Calculated properties

CuSe3Br [Pmna] was studied in r2SCAN, at 300 K with vibrations, where its conventional cell volume equals 540.4 Å³, its number of formula units Z equals 4 and its volume per atom equals 27.02 Å³. Within MS2, BaTaSbO6 [P312, trigonal] is found to have a unit cell volume of 142.6 Å³ and a number of atoms in the cell of 9. Within r2SCAN+rVV10, MoReS4 [P-6m2, hexagonal] is found to have a cell volume of 108.3 Å³ and a number of atoms in the cell of 6. Bi2CuO4 [P4/ncc] was studied in DFT (r2SCAN), where its unit cell volume (Z = 4) equals 422.2 Å³. CaSn2Se3 [I4/mmm, tetragonal] was studied in DFT (PBEsol), where its volume of the unit cell equals 314.1 Å³, its number of atoms in the cell equals 12 and its volume per atom equals 26.18 Å³. VCoBe2 [I4/mmm] was studied in DFT (r2SCAN), where its cell volume equals 78.32 Å³ and its number of atoms in the cell equals 8. PtNi [R-3m, rhombohedral] was studied in DFT (r2SCAN), where its unit-cell volume (hexagonal axes) equals 80.26 Å³ and its number of formula units Z equals 3. BaMn2NP [Cmcm, orthorhombic] was studied in DFT (r2SCAN) (remark: not the ground state; doubtful: it relaxed to a cell whose proportions differ from the given one's by over 8%), where its cell volume V equals 380.8 Å³ and its number of atoms in the cell equals 20. Within WC, Mg4In8Sb3As [Cm, monoclinic] is found to have a unit cell volume of 816.1 Å³, a number of atoms in the cell of 32 and a volume per atom of 25.50 Å³. Within HSE12s, IrCoGe4 [P4/mmm, tetragonal] is found to have a unit cell volume of 93.75 Å³ and a number of formula units Z of 1. TaCo3 [I4/mmm, tetragonal] was studied in MACE-MPA-0 (machine-learned potential), where its unit cell volume equals 98.63 Å³ and its number of atoms in the cell equals 8. Bi3SbTe6 [R3m, rhombohedral] was studied in PBE+D3, where its unit-cell volume (hexagonal axes) equals 1032 Å³ and its number of formula units Z equals 3. Within DFT (r2SCAN), Os2Ir4Be4Si5 [Fmmm, orthorhombic] is found to have a volume of the unit cell of 717.6 Å³ and a number of atoms in the cell of 60. Within DFT-LDA, Cs2ZnSi [Cmcm, orthorhombic] is found to have a cell volume (Z = 4) of 553.4 Å³. Within hybrid DFT (HSE06), wurtzite InN [P63mc, hexagonal] is found to have a unit-cell volume (4 atoms) of 61.80 Å³ and a volume per atom of 15.45 Å³. Within DFT (PBEsol), Rb4TiPtBr12 [P-3m1, trigonal] is found to have a cell volume of 577.1 Å³, a number of formula units Z of 1 and a volume per atom of 32.06 Å³.